According to r²SCAN+rVV10, Ca2MgBiSb [Cmc21] has an electron DOS mass mde of 0.46 m0, an effective conduction band density of states (300 K) of 7.7e+18 cm^-3, an energy difference between the first and second conduction bands of 1.20 eV, a valence-band hole effective mass of 0.27 m0, a density-of-states mass md* for holes of 0.35 m0 and a valence band effective density of states Nv at room temperature of 5.2e+18 cm^-3. According to r²SCAN, K3Na2RhF9 [C2/m] has an electron DOS mass mde of 25 m0, an effective conduction band density of states (300 K) of 3.2e+21 cm^-3, an energy difference from the first conduction band to the next with the same spin of 2.28 eV, a valence-band hole effective mass of 5.8 m0, a density-of-states mass md* for holes of 14 m0 and a valence band effective density of states Nv at room temperature of 1.3e+21 cm^-3. According to r²SCAN, AcGaNpO6 [P312] has an electron DOS mass mde of 9.8 m0, an effective conduction band density of states (300 K) of 7.7e+20 cm^-3, an energy difference from the first conduction band to the next with the same spin of 0.07 eV, a ΔE from CBM to opposite-spin CBM of 0.16 eV, a valence-band hole effective mass of 44 m0 and a density-of-states mass md* for holes of 21 m0. According to r²SCAN+rVV10, elpasolite Cs2NaErCl6 has an electron DOS mass mde of 3.4 m0, an effective conduction band density of states (300 K) of 1.5e+20 cm^-3, an energy difference between the first and second conduction bands of 0.00 eV, a valence-band hole effective mass of 2.4 m0, a density-of-states mass md* for holes of 8.8 m0 and a valence band effective density of states Nv at room temperature of 6.5e+20 cm^-3. At the r²SCAN+rVV10 level, BaSn2S3 [C2/c] shows an electron DOS mass mde of 0.55 m0, an effective conduction band density of states (300 K) of 1e+19 cm^-3, an energy difference between the first and second conduction bands of 0.41 eV, a valence-band hole effective mass of 0.75 m0, a density-of-states mass md* for holes of 1.4 m0 and a valence band effective density of states Nv at room temperature of 4.1e+19 cm^-3. At the r²SCAN level, KGaCr2O8 [C2/m] shows an electron DOS mass mde of 6.2 m0, an effective conduction band density of states (300 K) of 3.8e+20 cm^-3, an energy difference between the first and second conduction bands of 0.25 eV, a valence-band hole effective mass of 3.1 m0, a density-of-states mass md* for holes of 4.6 m0 and a valence band effective density of states Nv at room temperature of 2.5e+20 cm^-3. At the r²SCAN+rVV10 level, RbLiSe [P4/nmm] shows an electron DOS mass mde of 0.29 m0, an effective conduction band density of states (300 K) of 3.9e+18 cm^-3, an energy difference between the first and second conduction bands of 0.62 eV, a valence-band hole effective mass of 1.4 m0, a density-of-states mass md* for holes of 2.8 m0 and a valence band effective density of states Nv at room temperature of 1.2e+20 cm^-3. At the r²SCAN level, Sb2P5O16 [Pc] shows an electron DOS mass mde of 3.5 m0, an effective conduction band density of states (300 K) of 1.6e+20 cm^-3, an energy difference from the first conduction band to the next with the same spin of 0.00 eV, a ΔE from CBM to opposite-spin CBM of 3.81 eV, a valence-band hole effective mass of 6.6 m0 and a density-of-states mass md* for holes of 4.5 m0. At the r²SCAN+U level, CoV(PO4)2 [P21/m] shows an electron DOS mass mde of 9.5 m0, an effective conduction band density of states (300 K) of 7.4e+20 cm^-3, an energy difference from the first conduction band to the next with the same spin of 0.25 eV, a valence-band hole effective mass of 4.3 m0, a density-of-states mass md* for holes of 4.2 m0 and a valence band effective density of states Nv at room temperature of 2.1e+20 cm^-3. According to r²SCAN, LaBi2O4Cl [P4/mmm] has an electron DOS mass mde of 0.33 m0, an effective conduction band density of states (300 K) of 4.7e+18 cm^-3, an energy difference between the first and second conduction bands of 2.20 eV, a valence-band hole effective mass of 1.2 m0, a density-of-states mass md* for holes of 2.2 m0 and a valence band effective density of states Nv at room temperature of 8e+19 cm^-3. According to r²SCAN, Gd(SeO3)F [P-1] has an electron DOS mass mde of 6.0 m0, an effective conduction band density of states (300 K) of 3.7e+20 cm^-3, an energy difference from the first conduction band to the next with the same spin of 0.02 eV, a ΔE from CBM to opposite-spin CBM of 0.22 eV, a valence-band hole effective mass of 2.4 m0 and a density-of-states mass md* for holes of 2.6 m0. According to r²SCAN+rVV10, Cs3Tm11Te18 [C2/m] has an electron DOS mass mde of 0.76 m0, an effective conduction band density of states (300 K) of 1.7e+19 cm^-3, an energy difference between the first and second conduction bands of 0.09 eV, a valence-band hole effective mass of 0.67 m0, a density-of-states mass md* for holes of 0.99 m0 and a valence band effective density of states Nv at room temperature of 2.5e+19 cm^-3. At the r²SCAN+rVV10 level, CsBaAsS4 [Pnma] shows an electron DOS mass mde of 0.67 m0, an effective conduction band density of states (300 K) of 1.4e+19 cm^-3, an energy difference between the first and second conduction bands of 0.19 eV, a valence-band hole effective mass of 1.3 m0, a density-of-states mass md* for holes of 3.0 m0 and a valence band effective density of states Nv at room temperature of 1.3e+20 cm^-3. At the r²SCAN+rVV10 level, K2LiCuCl6 [P21/c] shows an electron DOS mass mde of 12 m0, an effective conduction band density of states (300 K) of 1e+21 cm^-3, an energy difference between the first and second conduction bands of 0.00 eV, a valence-band hole effective mass of 3.0 m0, a density-of-states mass md* for holes of 2.9 m0 and a valence band effective density of states Nv at room temperature of 1.3e+20 cm^-3. At the r²SCAN+rVV10 level, BaCeAlS4 [P21/m] shows an electron DOS mass mde of 30 m0, an effective conduction band density of states (300 K) of 4.2e+21 cm^-3, an energy difference from the first conduction band to the next with the same spin of 0.01 eV, a density-of-states mass md* for holes of 22 m0, a valence band effective density of states Nv at room temperature of 2.6e+21 cm^-3 and a ΔE to next VB (same spin) of 0.02 eV. According to r²SCAN, Cs2Rb3F5 [C2/m] has an electron DOS mass mde of 0.50 m0, an effective conduction band density of states (300 K) of 8.9e+18 cm^-3, an energy difference between the first and second conduction bands of 1.20 eV, a valence-band hole effective mass of 19 m0, a density-of-states mass md* for holes of 19 m0 and a valence band effective density of states Nv at room temperature of 2.1e+21 cm^-3. According to r²SCAN+U+rVV10, TlCoVCl6 [C2] has an electron DOS mass mde of 8.1 m0, an effective conduction band density of states (300 K) of 5.7e+20 cm^-3, an energy difference from the first conduction band to the next with the same spin of 1.13 eV, a valence-band hole effective mass of 9.3 m0, a density-of-states mass md* for holes of 9.0 m0 and a valence band effective density of states Nv at room temperature of 6.7e+20 cm^-3. At the r²SCAN+U level, Na2CoH2F8 [C2/m] shows an electron DOS mass mde of 18 m0, an effective conduction band density of states (300 K) of 2e+21 cm^-3, an energy difference from the first conduction band to the next with the same spin of 0.70 eV, a ΔE from CBM to opposite-spin CBM of 0.54 eV, a valence-band hole effective mass of 12 m0 and a density-of-states mass md* for holes of 9.3 m0. According to r²SCAN+rVV10, NaLi2BiBr6 [R3] has an electron DOS mass mde of 1.2 m0, an effective conduction band density of states (300 K) of 3.3e+19 cm^-3, an energy difference between the first and second conduction bands of 0.33 eV, a valence-band hole effective mass of 2.1 m0, a density-of-states mass md* for holes of 5.8 m0 and a valence band effective density of states Nv at room temperature of 3.5e+20 cm^-3. At the r²SCAN+rVV10 level, (AsCl3)3(Cl2) [Cm] shows an electron DOS mass mde of 24 m0, an effective conduction band density of states (300 K) of 3e+21 cm^-3, an energy difference between the first and second conduction bands of 1.30 eV, a valence-band hole effective mass of 3.9 m0, a density-of-states mass md* for holes of 5.4 m0 and a valence band effective density of states Nv at room temperature of 3.1e+20 cm^-3. At the r²SCAN level, CuCrTiS4 [Pnma] shows an electron DOS mass mde of 6.0 m0, an effective conduction band density of states (300 K) of 3.6e+20 cm^-3, an energy difference from the first conduction band to the next with the same spin of 0.00 eV, a valence-band hole effective mass of 0.59 m0, a density-of-states mass md* for holes of 0.52 m0 and a valence band effective density of states Nv at room temperature of 9.5e+18 cm^-3. According to r²SCAN+U, NaMn2CrF8 [Cmmm] has an electron DOS mass mde of 1.9 m0, an effective conduction band density of states (300 K) of 6.7e+19 cm^-3, an energy difference from the first conduction band to the next with the same spin of 0.45 eV, a ΔE from CBM to opposite-spin CBM of 1.35 eV, a valence-band hole effective mass of 3.6 m0 and a density-of-states mass md* for holes of 4.8 m0. At the r²SCAN level, CdPaPuO6 [P42nm] shows an electron DOS mass mde of 34 m0, an effective conduction band density of states (300 K) of 4.9e+21 cm^-3, an energy difference from the first conduction band to the next with the same spin of 0.00 eV, a valence-band hole effective mass of 7.5 m0, a density-of-states mass md* for holes of 8.5 m0 and a valence band effective density of states Nv at room temperature of 6.2e+20 cm^-3. According to r²SCAN+rVV10, C6H6N2O5 [P-1] has an electron DOS mass mde of 5.5 m0, an effective conduction band density of states (300 K) of 3.2e+20 cm^-3, an energy difference between the first and second conduction bands of 0.07 eV, a valence-band hole effective mass of 50 m0, a density-of-states mass md* for holes of 23 m0 and a valence band effective density of states Nv at room temperature of 2.7e+21 cm^-3. According to r²SCAN+rVV10, RaMgS2 [Pmmn] has an electron DOS mass mde of 0.50 m0, an effective conduction band density of states (300 K) of 8.9e+18 cm^-3, an energy difference between the first and second conduction bands of 0.64 eV, a valence-band hole effective mass of 0.92 m0, a density-of-states mass md* for holes of 1.3 m0 and a valence band effective density of states Nv at room temperature of 3.6e+19 cm^-3. According to r²SCAN, Li3Rh2PuS6 [C2/m] has an electron DOS mass mde of 3.1 m0, an effective conduction band density of states (300 K) of 1.3e+20 cm^-3, an energy difference from the first conduction band to the next with the same spin of 0.00 eV, a valence-band hole effective mass of 6.1 m0, a density-of-states mass md* for holes of 7.3 m0 and a valence band effective density of states Nv at room temperature of 4.9e+20 cm^-3. According to r²SCAN+U, Sr2AlV11O22 [Amm2] has an electron DOS mass mde of 5.9 m0, an effective conduction band density of states (300 K) of 3.6e+20 cm^-3, an energy difference from the first conduction band to the next with the same spin of 0.03 eV, a valence-band hole effective mass of 13 m0, a density-of-states mass md* for holes of 9.5 m0 and a valence band effective density of states Nv at room temperature of 7.3e+20 cm^-3. At the r²SCAN+U+rVV10 level, Cs2TiI5 [I4mm] shows an electron DOS mass mde of 12 m0, an effective conduction band density of states (300 K) of 1e+21 cm^-3, an energy difference from the first conduction band to the next with the same spin of 0.00 eV, a valence-band hole effective mass of 5.3 m0, a density-of-states mass md* for holes of 5.1 m0 and a valence band effective density of states Nv at room temperature of 2.9e+20 cm^-3. According to r²SCAN+rVV10, CsBa2SnS4Cl [I4/mcm] has an electron DOS mass mde of 0.68 m0, an effective conduction band density of states (300 K) of 1.4e+19 cm^-3, an energy difference between the first and second conduction bands of 0.42 eV, a valence-band hole effective mass of 1.6 m0, a density-of-states mass md* for holes of 3.4 m0 and a valence band effective density of states Nv at room temperature of 1.6e+20 cm^-3. At the r²SCAN level, RbTaTeO6 [Imma] shows an electron DOS mass mde of 0.70 m0, an effective conduction band density of states (300 K) of 1.5e+19 cm^-3, an energy difference between the first and second conduction bands of 1.69 eV, a valence-band hole effective mass of 2.4 m0, a density-of-states mass md* for holes of 5.8 m0 and a valence band effective density of states Nv at room temperature of 3.5e+20 cm^-3. According to r²SCAN, La2NHTe [I-4m2] has an electron DOS mass mde of 0.57 m0, an effective conduction band density of states (300 K) of 1.1e+19 cm^-3, an energy difference between the first and second conduction bands of 1.55 eV, a valence-band hole effective mass of 1.1 m0, a density-of-states mass md* for holes of 3.0 m0 and a valence band effective density of states Nv at room temperature of 1.3e+20 cm^-3. At the r²SCAN level, Sr2BiSbO6 [C2/m] shows an electron DOS mass mde of 0.45 m0, an effective conduction band density of states (300 K) of 7.7e+18 cm^-3, an energy difference between the first and second conduction bands of 1.99 eV, a valence-band hole effective mass of 1.1 m0, a density-of-states mass md* for holes of 2.7 m0 and a valence band effective density of states Nv at room temperature of 1.1e+20 cm^-3.